* Mg6STe4Se (C2): DFT (PBEsol) unit-cell volume (24 atoms) 562.7 Å³
* TaNbMo2 (P4/mmm): DFT-LDA unit cell volume 63.65 Å³, number of atoms in the cell 4
* tetragonal NbAu<sub>4</sub> (I4/m, no. 87): r2SCAN meta-GGA cell volume 174.0 Å³, number of formula units Z 2
* β-tin Si (I41/amd): DFT (PBE) conventional cell volume 61.42 Å³, number of atoms in the cell 4
* Ba3MnAs3 (Cmce): r²SCAN+rVV10 unit cell volume (56 atoms) 1815 Å³, volume per atom 32.41 Å³
* V9W (P21/m): DFT (PBEsol) conventional cell volume 264.2 Å³, number of formula units Z 2, volume per atom 13.21 Å³
* orthorhombic CsPbBr<sub>3</sub>: DFT (PBE) conventional cell volume 808.3 Å³, number of formula units Z 4, volume per atom 40.42 Å³
* tetragonal PNbS<sub>4</sub> (I-4, no. 82): r²SCAN+D3(BJ) unit-cell volume (Z = 2) 292.6 Å³
* orthorhombic ZrVP (Pnma, no. 62): PET-MAD-S 1.6 (machine-learned potential) conventional cell volume 184.2 Å³, number of formula units Z 4, volume per atom 15.35 Å³
* La4PdCuZn2 (P-6m2): HSE06+D3(BJ) (remark: doubtful: it relaxed to a cell whose proportions differ from the given one's by over 8%) unit cell volume 187.6 Å³, number of atoms in the cell 8
* orthorhombic Mg<sub>6</sub>Zn<sub>4</sub>CdSi (Cmmm, no. 65): r2SCAN meta-GGA cell volume 434.1 Å³, number of atoms in the cell 24
* monoclinic Al<sub>3</sub>Sb<sub>2</sub>As (Cm, no. 8): MACE-MPA-0 (machine-learned potential) volume of the conventional unit cell 660.7 Å³, number of atoms in the cell 24, volume per atom 27.53 Å³
* tetragonal HgHf<sub>2</sub>Ti (P4/mmm, no. 123): WC unit cell volume 78.38 Å³, number of formula units Z 1, volume per atom 19.60 Å³
* orthorhombic CoNiAs (Pnma, no. 62): r2SCAN meta-GGA conventional cell volume 143.9 Å³, number of formula units Z 4
* RuCo3Si4 (R3): DFT (PBEsol) unit-cell volume (hexagonal axes) 269.7 Å³, number of atoms in the cell 24
* monoclinic ZrTi<sub>3</sub>N<sub>4</sub> (C2/m, no. 12): DFT (PBE) conventional cell volume 164.2 Å³, number of formula units Z 2, volume per atom 10.26 Å³